Computed values

formula & symmetry & system & functional & remark & result \\
\hline
Ag1 Al1 O8 Se2 & P$\bar{3}$ & - & r2SCAN meta-GGA & - & electrons per atom (filled shells, O 2p) 4.9; band centre from the valence band top (filled shells, O 2p) -3.02 eV \\
As1 B1 Si6 & R3m & - & r²SCAN, at 300 K with vibrations & - & volume at 300 K with vibrations by r2SCAN 18.47 Å³ per atom \\
Al1 Cr1 S3 & Cmc2$_1$ & - & r²SCAN+rVV10 & - & mean spins with what they induce (Cr) 3 μB \\
In1 Mg6 Sn5 & Immm & - & r2SCAN meta-GGA & - & energy of formation -0.09 eV per atom \\
Al5 Ge5 V2 & Cmcm & - & r2SCAN meta-GGA & - & electrons per atom (filled shells, Ge 4p) 3.0; band centre from the Fermi level (filled shells, Ge 4p) -3.71 eV \\
Ge1 In4 S4(110) slab & Pa$\bar{3}$ & terminated by a half layer of In$_2$Ge$_2$S$_2$, with In beneath, from the bulk band edges & r2SCAN meta-GGA & - & surface ionization energy 6.07 eV \\
As1 Ca2 & I4/mmm & hole carriers & HSE06+SOC & - & Seebeck coefficient at 300 K (doping 1e+18 per cm³) 661 μV/K; Seebeck coefficient at 300 K (doping 1e+19 per cm³) 478 μV/K; Seebeck coefficient at 300 K (doping 1e+20 per cm³) 281 μV/K; Seebeck coefficient at 300 K (doping 1e+21 per cm³) 86 μV/K \\
Ba1 Mg1 O8 Si2 Sr2 & P$\bar{3}$m1 & strontium monovacancy & HSE06 hybrid DFT & further charges may be stable & transition level above valence band (-1/-2) 0.96 eV; transition level below conduction band (-1/-2) 5.70 eV \\
Ge1 Rb2 Se4 Zn1 & I$\bar{4}$2m & for T = 600 K & r²SCAN+rVV10 & - & lattice thermal conductivity within one 100 nm grain (a) 0.52 W/(m K); lattice thermal conductivity within one 100 nm grain (b) 0.52 W/(m K); lattice thermal conductivity within one 100 nm grain (c) 1.5 W/(m K) \\
Mo1 Ta1 W2(110) slab & F$\bar{4}$3m & slab thickness = 4.5 Å & DFT (PBEsol) & - & theoretical band gap 0.00 eV \\
Au2 Mn2 Pd3 & C2/m & - & r2SCAN meta-GGA & - & states at the Fermi level per eV per atom of its element (Mn 3d) 0.23; states at the Fermi level per eV per atom of its element (Pd 4d) 0.27; states at the Fermi level per eV per atom of its element (Au 5d) 0.078 \\
C8H8OS2 & P-1 & - & r²SCAN+rVV10 & doubtful: it includes the strain energy of another functional's geometry & energy of formation -0.14 eV per atom \\
Pd2 Ra1 S4 & P2$_1$/m & - & r2SCAN meta-GGA & - & electrons per atom (filled shells, Pd 4d) 8.9; band centre from the valence band top (filled shells, Pd 4d) -2.50 eV; electrons per atom (filled shells, S 3p) 4.6; band centre from the valence band top (filled shells, S 3p) -3.05 eV \\
Mo2 N2 Ti1 & R$\bar{3}$m & - & vdW-DF-cx & - & theoretical band gap 0.00 eV \\
P2 Sb1 Sr4 & I$\bar{4}$2d & - & r²SCAN+rVV10 & - & energy of formation -1.20 eV per atom \\
Cd1 S1 Te2 Zn2 & C222 & neutral antisite cadmium on the zinc sublattice, 24-atom supercell, elemental reference states & PET-MAD-S 1.6 (machine-learned potential) & - & defect formation energy -0.02 eV \\